Formula	Symmetry	Method	Result
Au2PtHfSr	P3m1, #156	DFT (r2SCAN)	cell volume (75 atoms) 1699 Å³
UHo3Cs3S8	R-3m, #166	r²SCAN+rVV10	unit cell volume (hexagonal axes, 45 atoms) 1353 Å³; volume per atom 30.07 Å³